FeB2O4 in P-1; HSE; calculated direct gap Eg^dir: 4.00 eV
CaNbO2N in P21/c; HSE; calculated direct gap Eg^dir: 1.78 eV; calculated band gap with SOC: 1.77 eV [measured: CaNbO2N (Pnma): optical gap = 1.9 eV (powder, diffuse reflectance onset)]
V2PtGa in P4/mmm; r²SCAN; imaginary part of the interband dielectric function at 0.5 eV: 52; imaginary part of the interband dielectric function at 0.75 eV: 22; imaginary part of the interband dielectric function at 1 eV: 22; imaginary part of the interband dielectric function at 1.25 eV: 28; imaginary part of the interband dielectric function at 1.5 eV: 26; imaginary part of the interband dielectric function at 2 eV: 23
Rb4Mg3H10 in Cmce, hydrogen monovacancy (V_H), 8f position, fractional coordinates 0, 0.24, 0.36, with the compound's decomposition products as reservoirs; r²SCAN with HSE06 band edges; defect formation energy at mid-gap: 0.21 eV
BaCuB2O5 in C2, transition: either; HSE06 fit to orders; paramagnetic Curie temperature θp by energy-mapping analysis with HSE06: 3 K
UAl3 in Pm-3m, +0.75% uniaxial strain along [001]; r²SCAN (remark: not the ground state; doubtful; without LO-TO splitting); maximum zone-center phonon frequency (no LO-TO splitting): 268 cm^-1
ZnYGaSe2Te2 in C2; GGA-PBEsol; ρ: 5.367 g/cm^3; mean NN distance: 2.522 Å; unit-cell edge length a: 8.704 Å; cell parameter along the b axis: 9.220 Å; lattice parameter c: 6.392 Å; β angle of the conventional unit cell: 129.8 deg
M-YTaO4 in C2/c, interstitial Ta; r²SCAN with HSE06 band edges (remark: further charges may be stable); (5+/3+) transition level above the valence band: 3.06 eV; (5+/3+) transition level below the conduction band: 2.65 eV
Y2Rh2Au in P4/mbm; r²SCAN; shear modulus: 31.8 GPa; elastic modulus: 87.5 GPa; Poisson coefficient: 0.38; ρ: 9.61 g/cm^3; hydrostatic bulk modulus: 117 GPa; universal anisotropy index A^U: 0.27
TiNb2Al in P42/mmc; MACE-MPA-0 (machine-learned potential); frequency of the lowest Γ-point optical mode (negative values denote imaginary frequencies): 104.4 cm^-1
SbAlPAs in Cm; PET-OMat-S+D3(BJ) (machine-learned potential); formation energy: 0.0 eV atom⁻¹
BeCu2I4 in I-42m; HSE; calculated E_gap: 3.6 eV
Mg2FeO4 in Cmmm; r²SCAN+U; shear modulus: 93.5 GPa; elastic modulus: 228 GPa; Poisson coefficient: 0.22; ρ: 3.92 g/cm^3; hydrostatic bulk modulus: 133 GPa; universal anisotropy index A^U: 0.27
Rb4Al2S5 in Pna21; r²SCAN+rVV10 (remark: without LO-TO splitting); maximum zone-center phonon frequency (no LO-TO splitting): 510 cm^-1
Ba3In3Ga8 in Immm; r²SCAN; imaginary part of the interband dielectric function at 0.5 eV: 99; imaginary part of the interband dielectric function at 0.75 eV: 63; imaginary part of the interband dielectric function at 1 eV: 45; imaginary part of the interband dielectric function at 1.25 eV: 33; imaginary part of the interband dielectric function at 1.5 eV: 28; imaginary part of the interband dielectric function at 2 eV: 23
Li2CoF4 in C2/m; r²SCAN+U; formation energy: -2.8 eV atom⁻¹